[MACE-MPA-0 (machine-learned potential)] BiSbGeO5 (Cm): GH = 32.71 GPa, modulus of elasticity (Hill average) = 79.24 GPa, highest Gamma-point phonon wavenumber of the calculated cell = 775.3 cm^-1, excess enthalpy over a mechanical mixture of Cmc21 Bi2GeO5 and Cmc21 Sb2GeO5 = -0.083 meV per atom, Hill-averaged Poisson ratio = 0.211, polycrystalline longitudinal sound velocity = 3.692 km s⁻¹
[PET-OMat-S (machine-learned potential)] Ca3In2As4 (C2/m): GH = 21.08 GPa, modulus of elasticity (Hill average) = 52.45 GPa, highest Gamma-point phonon wavenumber of the calculated cell = 215.3 cm^-1, Hill-averaged Poisson ratio = 0.244, polycrystalline longitudinal sound velocity = 3.862 km s⁻¹, polycrystalline shear wave velocity = 2.246 km s⁻¹